DFT results

We ran r2SCAN on orthorhombic ErNiAl2 [Cmcm, no. 63] and found that its ⟨q_Bader⟩(Er) is 1.48 e, its ⟨q_Bader⟩(Ni) is -3.14 e and its ⟨q_Bader⟩(Al) is 0.83 e.
We ran r2SCAN on trigonal KLiRuF6 [P312, no. 149] and found that its ⟨q_Bader⟩(K) is 0.93 e, its ⟨q_Bader⟩(Li) is 0.92 e, its ⟨q_Bader⟩(Ru) is 2.20 e and its ⟨q_Bader⟩(F) is -0.67 e.
We ran r2SCAN on monoclinic La12Co5Ga [C2/m, no. 12] and found that its ⟨q_Bader⟩(La) is 0.74 e, its ⟨q_Bader⟩(Co) is -1.43 e and its ⟨q_Bader⟩(Ga) is -1.75 e.
We ran r2SCAN on orthorhombic BaSO4 (barium sulfate) [Pnma, no. 62] and found that its ⟨q_Bader⟩(Ba) is 1.73 e, its ⟨q_Bader⟩(S) is 4.07 e and its ⟨q_Bader⟩(O) is -1.45 e.
We ran r2SCAN on tetragonal Y2PdZn3Al4 [P-4m2, no. 115] and found that its ⟨q_Bader⟩(Y) is 1.65 e, its ⟨q_Bader⟩(Pd) is -2.08 e, its ⟨q_Bader⟩(Zn) is -1.67 e and its ⟨q_Bader⟩(Al) is 0.95 e.
We ran r2SCAN on Ba2NiPt4Sb3 [P-4m2] and found that its ⟨q_Bader⟩(Ba) is 1.31 e, its ⟨q_Bader⟩(Ni) is 0.24 e, its ⟨q_Bader⟩(Pt) is -0.97 e and its ⟨q_Bader⟩(Sb) is 0.34 e.
When tetragonal LiRuCl2F4 [P-421m, no. 113] is calculated with r2SCAN+rVV10, the ⟨q_Bader⟩(Li) is 0.93 e, the ⟨q_Bader⟩(Ru) is 2.13 e, the ⟨q_Bader⟩(Cl) is -0.25 e and the ⟨q_Bader⟩(F) is -0.64 e.
When orthorhombic NH4HF2 [Pmna, no. 53] is calculated with r2SCAN+rVV10, the ⟨q_Bader⟩(N) is -1.20 e, the ⟨q_Bader⟩(H) is 0.56 e and the ⟨q_Bader⟩(F) is -0.80 e.
When orthorhombic Ta3W2Mo [Cmmm, no. 65] is calculated with r2SCAN, the ⟨q_Bader⟩(Ta) is 0.65 e, the ⟨q_Bader⟩(W) is -0.74 e and the ⟨q_Bader⟩(Mo) is -0.48 e.
We ran r2SCAN+U on monoclinic V2OF4 [C2/c, no. 15] and found that its ⟨q_Bader⟩(V) is 2.01 e, its ⟨q_Bader⟩(O) is -0.97 e and its ⟨q_Bader⟩(F) is -0.76 e.
When orthorhombic Ag5Au3 [Cmmm, no. 65] is calculated with r2SCAN, the ⟨q_Bader⟩(Ag) is 0.16 e and the ⟨q_Bader⟩(Au) is -0.27 e.
When cubic Y2PtAg [Fm-3m, no. 225] is calculated with r2SCAN, the ⟨q_Bader⟩(Y) is 1.69 e, the ⟨q_Bader⟩(Pt) is -2.19 e and the ⟨q_Bader⟩(Ag) is -1.18 e.
We ran r2SCAN+rVV10 on rhombohedral NdSI (neodymium sulfide iodide) [R-3m, no. 166] and found that its ⟨q_Bader⟩(Nd) is 1.95 e, its ⟨q_Bader⟩(S) is -1.28 e and its ⟨q_Bader⟩(I) is -0.68 e.
We ran r2SCAN on orthorhombic Sr2PtAu3 [Pmm2, no. 25] and found that its ⟨q_Bader⟩(Sr) is 1.47 e, its ⟨q_Bader⟩(Pt) is -0.91 e and its ⟨q_Bader⟩(Au) is -0.68 e.
When MgHfZn6 [Amm2] is calculated with r2SCAN, the ⟨q_Bader⟩(Mg) is 1.58 e, the ⟨q_Bader⟩(Hf) is 1.28 e and the ⟨q_Bader⟩(Zn) is -0.48 e.
We ran r2SCAN on trigonal PbAlIrO6 [P-31c, no. 163] and found that its ⟨q_Bader⟩(Pb) is 2.09 e, its ⟨q_Bader⟩(Al) is 2.59 e, its ⟨q_Bader⟩(Ir) is 2.12 e and its ⟨q_Bader⟩(O) is -1.13 e.
When orthorhombic TiNb5 [Cmmm, no. 65] is calculated with r2SCAN, the ⟨q_Bader⟩(Ti) is 0.92 e and the ⟨q_Bader⟩(Nb) is -0.18 e.
We ran r2SCAN on rhombohedral La3O3Se [R-3, no. 148] and found that its ⟨q_Bader⟩(La) is 1.91 e, its ⟨q_Bader⟩(O) is -1.38 e and its ⟨q_Bader⟩(Se) is -1.35 e.
We ran r2SCAN on tetragonal Mn2Rh5ZnB2 [P4/mbm, no. 127] and found that its ⟨q_Bader⟩(Mn) is 0.97 e, its ⟨q_Bader⟩(Rh) is -0.48 e, its ⟨q_Bader⟩(Zn) is 0.32 e and its ⟨q_Bader⟩(B) is 0.07 e.
We ran r2SCAN+rVV10 on CsBi2S4 [P-1] and found that its ⟨q_Bader⟩(Cs) is 0.81 e, its ⟨q_Bader⟩(Bi) is 1.35 e and its ⟨q_Bader⟩(S) is -0.88 e.
When tetragonal HfPdAu [I4mm, no. 107] is calculated with r2SCAN, the ⟨q_Bader⟩(Hf) is 1.86 e, the ⟨q_Bader⟩(Pd) is -0.82 e and the ⟨q_Bader⟩(Au) is -1.05 e.
We ran r2SCAN on Ti2Cu3 [P4/nmm] and found that its ⟨q_Bader⟩(Ti) is 1.09 e and its ⟨q_Bader⟩(Cu) is -0.69 e.
We ran r2SCAN+rVV10 on rhombohedral C9H18AgClN6S3 [R3c, no. 161] and found that its ⟨q_Bader⟩(Ag) is 0.45 e, its ⟨q_Bader⟩(C) is 0.51 e, its ⟨q_Bader⟩(N) is -1.26 e, its ⟨q_Bader⟩(H) is 0.20 e, its ⟨q_Bader⟩(S) is -0.07 e and its ⟨q_Bader⟩(Cl) is -0.73 e.
We ran r2SCAN on rhombohedral BaPdAuZn [R3m, no. 160] and found that its ⟨q_Bader⟩(Ba) is 1.29 e, its ⟨q_Bader⟩(Pd) is -0.70 e, its ⟨q_Bader⟩(Au) is -0.88 e and its ⟨q_Bader⟩(Zn) is 0.29 e.
When monoclinic Ta4C3 [C2/m, no. 12] is calculated with r2SCAN, the ⟨q_Bader⟩(Ta) is 1.47 e and the ⟨q_Bader⟩(C) is -1.96 e.
We ran r2SCAN on Sc2Mo4Si5 [Ibam] and found that its ⟨q_Bader⟩(Sc) is 1.52 e, its ⟨q_Bader⟩(Mo) is 0.13 e and its ⟨q_Bader⟩(Si) is -0.72 e.
We ran r2SCAN on orthorhombic Ca3ZnAl4O10 [Pca21, no. 29] and found that its ⟨q_Bader⟩(Ca) is 1.62 e, its ⟨q_Bader⟩(Zn) is 1.27 e, its ⟨q_Bader⟩(Al) is 2.56 e and its ⟨q_Bader⟩(O) is -1.64 e.
We ran r2SCAN on tetragonal Y2Ni4AlGe3 [P-4m2, no. 115] and found that its ⟨q_Bader⟩(Y) is 1.74 e, its ⟨q_Bader⟩(Ni) is -0.87 e, its ⟨q_Bader⟩(Al) is 1.57 e and its ⟨q_Bader⟩(Ge) is -0.53 e.
When tetragonal MnPt4Cu3 [I4/mmm, no. 139] is calculated with r2SCAN, the ⟨q_Bader⟩(Mn) is 1.06 e, the ⟨q_Bader⟩(Pt) is -0.54 e and the ⟨q_Bader⟩(Cu) is 0.37 e.
We ran r2SCAN+rVV10 on hexagonal Cs3O (tricesium monoxide) [P63/mcm, no. 193] and found that its ⟨q_Bader⟩(Cs) is 0.52 e and its ⟨q_Bader⟩(O) is -1.44 e.
When cubic InF3 (indium(III) fluoride) [Im-3, no. 204] is calculated with r2SCAN, the ⟨q_Bader⟩(In) is 2.26 e and the ⟨q_Bader⟩(F) is -0.75 e.
We ran r2SCAN on cubic TiCoNiGe [F-43m, no. 216] and found that its ⟨q_Bader⟩(Ti) is 1.36 e, its ⟨q_Bader⟩(Co) is -0.45 e, its ⟨q_Bader⟩(Ni) is -0.53 e and its ⟨q_Bader⟩(Ge) is -0.37 e.